Simulation summary

With the RPA on a reaction (on r2SCAN's orbitals, with some energies from r2SCAN), we obtain for Ni4Pd3Cu [P4/mmm] (reaction: uptake_O2) (remark: from its rivals) a RPA energy released on O2 uptake of 4.42 eV per molecule.